Simulation summary

According to r²SCAN shifted to the HSE06 gap, Rb2Ag2F7 [P-1] has a long-wavelength limit of the optical refractive index n_∞ of 2.10, an electronic contribution to the dielectric constant of 4.41, a birefringence Δn at long wavelengths of 1.436, a birefringence at 589 nm of 1.586, a direct absorption onset at α = 1 μm⁻¹ of 1.23 eV and a theoretical energy difference ΔE (absorption onset minus band gap) of 0.03 eV.
At the r²SCAN+rVV10 shifted to the HSE06 gap level, ScKGe2Cl8 [P-1, #2] shows a long-wavelength limit of the optical refractive index n_∞ of 1.90, an electronic contribution to the dielectric constant of 3.61, a RI at 589 nm of 1.95, a birefringence Δn at long wavelengths of 0.093, a birefringence at 589 nm of 0.113 and an Abbe number (ν_d) of 23.